First-principles data

Q: What does GGA-PBEsol give for Au2ZnSnTe4 in I-4?
A: The volume is 31 Å^3/atom.

Q: What does r²SCAN give for Sn2Co21B6 in Fm-3m, No. 225?
A: The volume is 10 Å^3/atom.

Task: estimate the rev-vdW-DF2 result for HfTe2 in P63mc (+1.6% biaxial strain in the (0001) plane).
Answer: volume 31 Å^3/atom

Q: What does r2SCAN+U+rVV10 give for CuLiRbBr4 in P-1, No. 2?
A: The volume is 29 Å^3/atom.